Calculated properties

With B3LYP, we obtain for Ba7GaTa16O48 (Cm) (remark: the magnetic order is undecided) a net magnetization of 0.0 Bohr magnetons per atom.